DFT results

r2SCAN+D3(BJ)-ATM predicts that cubic TiPtAl2 (space group Fm-3m) has a ΔEf of -0.74 eV/atom.
DFT-r2SCAN gives Rh5Ga2Si (space group Pbam) a Rh–Si nearest-neighbor distance of 2.37 angstrom and a Rh–Ga nearest-neighbor distance of 2.50 angstrom.
DFT-r2SCAN gives Mg2ZnN2 (space group I4/mmm) an abs(CQ) for Zn of 67.4 MHz, a highest pure quadrupole resonance frequency of zinc of 20.2 MHz, an EFG Vzz (N) of 4.06 ×10²¹ V/m², an electric field gradient asymmetry η at the nitrogen nucleus of 0.00, an abs(CQ) for N of 2.01 MHz and a highest pure quadrupole resonance frequency of nitrogen of 1.50 MHz.
DFT-r2SCAN gives orthorhombic Cd3V2O8 (space group Cmce) a CBM effective mass of 2.90 mₑ.